compound & symmetry & functional & result \\
\hline
Ca$_{2}$Hf$_{3}$O$_{8}$ & C2/m & PBE0 & cell volume per atom 14 Å^3/atom \\
CsRbPd$_{2}$O$_{4}$ & Amm2 & r2SCAN & degree of spin polarization of the current -100 % \\